When Ba$_{2}$Cu$_{2}$Te$_{2}$S in #12 is calculated with r2SCAN+rVV10, the Ba 5p PDOS per atom integrated over occupied states is 6.0, the occupied Ba 5p band center relative to the valence band maximum is -13.54 eV, the Cu 3d PDOS per atom integrated over occupied states is 9.8, the occupied Cu 3d band center relative to the valence band maximum is -2.10 eV, the Te 5s PDOS per atom integrated over occupied states is 1.8 and the occupied Te 5s band center relative to the valence band maximum is -11.13 eV.

When TlMnVCl6 in C2 is calculated with r2SCAN+U+rVV10, the Tl 6s PDOS per atom integrated over occupied states is 2.0, the occupied Tl 6s band center relative to the valence band maximum is -3.27 eV, the Tl 6p PDOS per atom integrated over occupied states is 0.7, the Mn 3d PDOS per atom integrated over occupied states is 5.2, the occupied Mn 3d band center relative to the valence band maximum is -2.95 eV and the V 3d PDOS per atom integrated over occupied states is 3.4.